DFT results

cubic K2HgPo (Fm-3m); r2SCAN+rVV10; convex hull distance ΔE_hull: 0.0 meV per atom; E_coh: 2.07 eV per atom; crystal density: 5.62 g cm⁻³; formation energy with SOC: -0.758 eV per atom
Pd8CuZn2 (C2/m); r2SCAN meta-GGA; EFG tensor eigenvalue V_zz for Cu: -0.10 ×10²¹ V/m²; η of the EFG at Cu: 0.20; magnitude of the Cu quadrupole coupling constant: 0.506 MHz; highest-frequency Cu NQR line: 0.254 MHz; EFG tensor eigenvalue V_zz for Zn: -1.53 ×10²¹ V/m²; η of the EFG at Zn: 0.32
monoclinic divanadium trisulfate (V2(SO4)3) (C2/c), T = 300 K; r2SCAN+U; median v_g of heat-carrying phonons: 3.3 km/s
orthorhombic cesium rubidium gallium antimonide Cs2RbGaSb2 (Ibam); r2SCAN+rVV10; calculated direct band gap with SOC: 0.93 eV
spinel Lu2MgS4; HSE06 hybrid DFT; calculated E_g: 2.9 eV
monoclinic Ge3SeS2 (P21/m), p-type conduction; HSE06 with spin–orbit coupling; maximum PF/τ at 600 K with a Seebeck coefficient of at least 100 μV/K in magnitude: 13 ×10¹⁰ W/(m K² s)
AlP0.125Sb0.875/Zn0.875Mg0.125Te on InAs(110); HSE06 with spin–orbit coupling; VBO (AlP0.125Sb0.875 relative to Zn0.875Mg0.125Te): 0.433 eV; calculated band gap of AlP0.125Sb0.875: 1.444 eV; calculated band gap of Zn0.875Mg0.125Te: 2.029 eV
InSbS3 (Pnma), Sb on In's site; DD-RSH-CAM (remark: further charges may be stable); (2+/0) transition level above the valence band: 1.08 eV; (2+/0) transition level below the conduction band: 1.15 eV
trigonal indium carbide In3C (P-3m1); r2SCAN meta-GGA; formation enthalpy: 0.6 eV per atom
alpha-phosphorus(V) nitride (C2/c), oxygen replacing nitrogen (O(N)), Wyck. 8f, x/a = 0.13, y/b = 0.36, z/c = 0.19; r2SCAN with HSE06 band edges; emission linewidth at 300 K for hole capture by the -1 charge state: 0.81 eV
Cu3TaTe4 (P-43m); r2SCAN+rVV10; d_NN(Cu–Te): 2.59 Å; d_NN(Ta–Te): 2.65 Å
rhombohedral BaCa2Zn2CdSn (R3m); SG4; formation enthalpy: -0.3 eV per atom
tetragonal intermetallic MnNiIrGa (I-4m2); r2SCAN meta-GGA; modulus of rigidity: 81.3 GPa; elastic modulus: 215 GPa; Poisson's ratio ν: 0.32; crystal density: 12 g cm⁻³; inverse volume compressibility: 199 GPa; universal anisotropy index A^U: 1.2
tetragonal intermetallic Sc3RhIr2 (P4/mmm); r2SCAN meta-GGA; density of states at the Fermi level: 0.22 per eV per atom
monoclinic strontium copper indium sulfide SrCuInS3 (P21/m); r2SCAN meta-GGA; convex hull distance ΔE_hull: 48 meV per atom; E_coh: 4.03 eV per atom; crystal density: 4.61 g cm⁻³
orthorhombic rubidium gold bromide Rb3AuBr6 (Immm); r2SCAN+rVV10; splitting of the top two valence bands: 0.00 eV
orthorhombic intermetallic MnPt3 (Cmmm); r2SCAN meta-GGA; d_NN(Mn–Pt): 2.76 Å; minimum Pt–Pt interatomic distance: 2.76 Å
monoclinic lithium indium tungsten fluoride LiInWF6 (C2/c); HSE06 hybrid DFT; calculated E_g: 2.1 eV
triclinic C9H9Cl2N3O3S (P-1); r2SCAN+rVV10; calculated E_g: 4.2 eV
3C-SiC (F-43m), Ge on C's site, in the growth that favours it most; r2SCAN with HSE06 band edges (remark: further charges may be stable); defect formation energy at the valence band maximum (q = +1): 3.52 eV; defect formation energy at the valence band maximum (q = 0): 4.19 eV
GeS/MgPSe3 vdW heterojunction; HSE06 with r2SCAN's spin-orbit shift; calculated band gap of MgPSe3: 3.04 eV; calculated band gap of GeS: 2.38 eV
monoclinic FrAm(PO4)2 (C2/m); HSE06 hybrid DFT; calculated E_g^dir: 1.43 eV